1. Zr4CN3 (Pm-3m, No. 221): HSE06 lowest optical phonon at the zone centre (negative if imaginary) 214.4 cm⁻¹